Simulation summary

Calculations on a defect pair of an As-on-Te substitution and an As-on-Te substitution in CdTe with DFT-r2SCAN (remark: a lower state of As_Te–As_Te(+1) may be missing) yield a (+/2+) CTL above the VBM of -0.16 eV.
With DFT-r2SCAN, we obtain for a defect pair of Li at an interstitial site and a substitutional Au impurity in Si a (0/+) CTL above the VBM of 0.11 eV, a (−/0) CTL above the VBM of 0.55 eV and a (2−/−) CTL above the VBM of 0.90 eV.
Calculations on a Bi vacancy in BiIn₂GaS₆ (P2₁/m) with r2SCAN+rVV10 with HSE06 band edges yield a (3−/−) CTL above the VBM of 1.44 eV and a (3−/−) CTL below the CBM of 1.28 eV.
Calculations on a N vacancy in ordered Sc₀.₂₅Ga₀.₇₅N (Cm) (position 2a, x/a = 0.06, y/b = 0, z/c = 0.71) with r2SCAN with HSE06 band edges (remark: further charges may be stable) yield a (−/0) CTL above the VBM of 3.14 eV and a (−/0) CTL below the CBM of 0.25 eV.
Calculations on Li on Sr's site in Sr2Sn (Pnma) (site 4c at 0.15 0.25 0.57) with DD-RSH-CAM yield a (−/0) CTL above the VBM of 0.01 eV and a (−/0) CTL below the CBM of 0.54 eV.
Calculations on an O vacancy in Bi₂TeO₆ (P2₁/c) (4e (0.14, 0.09, 0.22)) with DD-RSH-CAM (remark: further charges may be stable) yield a (0/2+) CTL above the VBM of 2.95 eV and a (0/2+) CTL below the CBM of 3.14 eV.
With r2SCAN with HSE06 band edges, we obtain for a Mg-on-Y substitution in YScO₃ (Ibca) (8e (0, 0.25, 0.04)) (remark: further charges may be stable) a (−/0) CTL above the VBM of 1.24 eV and a (−/0) CTL below the CBM of 4.37 eV.
With r2SCAN with HSE06 band edges, we obtain for a Sb-on-Sn substitution in Ba₂Sn (Pnma) (remark: further charges may be stable) a (0/+) CTL above the VBM of 0.36 eV and a (0/+) CTL below the CBM of 0.01 eV.
With r2SCAN+rVV10 with HSE06 band edges, we obtain for an Ag vacancy in Ag₂SnTeSe₂ (Cmc2₁) a (−/0) CTL above the VBM of 0.07 eV and a (−/0) CTL below the CBM of 0.68 eV.
With DFT-HSE06, we obtain for B vacancy in NaLiB2N2H10 (P-1) (site 2i at 0.36 0.69 0.7) a (−/+) CTL above the VBM of 4.12 eV and a (−/+) CTL below the CBM of 1.44 eV.
With DFT-HSE06, we obtain for a Li-on-Hf substitution in a-Hf₃₃.₃₃O₆₆.₆₇ (arithmetic mean over sites) (remark: this method failed its lab check; a learned potential made the glass) a (2−/−) CTL above the VBM of 2.17 eV, a (2−/−) CTL below the CBM of 3.45 eV, a (3−/2−) CTL above the VBM of 1.70 eV, a (3−/2−) CTL below the CBM of 3.91 eV, a (3−/−) CTL above the VBM of 1.94 eV and a (3−/−) CTL below the CBM of 3.68 eV.
Calculations on a defect pair of a B vacancy and N on the B site in h-BN (P6₃/mmc) with DFT-r2SCAN (remark: N_B–v_B(+2) may not be converged) yield a (+/2+) CTL above the VBM of 0.77 eV.
With DFT-r2SCAN, we obtain for a defect pair of H at an interstitial site and a Zr-on-Sc substitution in bixbyite Sc₂O₃ a (0/2+) CTL above the VBM of 2.64 eV and a (2−/0) CTL above the VBM of 4.64 eV.
With DFT-HSE06, we obtain for an O-on-P substitution in ordered InAs₀.₅P₀.₅ (I-42d) a (0/+) CTL above the VBM of 0.91 eV and a (0/+) CTL below the CBM of 0.00 eV.
With DFT-HSE06, we obtain for a defect pair of a Ga vacancy and a Zn-on-Ga substitution in CuAu-I ordered In₀.₅Ga₀.₅As (modeled as an ordered alloy) (remark: Zn_Ga–v_Ga(-2) is lower with its parts further apart; the host may rearrange around Zn_Ga–v_Ga(-2); Zn_Ga–v_Ga can rearrange into a lower defect; at or just beyond a band edge in HSE06) a (3−/2−) CTL above the VBM of 0.64 eV and a (3−/2−) CTL below the CBM of -0.01 eV.
Calculations on a N-on-O substitution in LiC₂O₂ (C2/m) (Wyck. 4h, x/a = 0, y/b = 0.26, z/c = 0.5) with DFT-HSE06 yield a (−/0) CTL above the VBM of 2.46 eV and a (−/0) CTL below the CBM of 1.24 eV.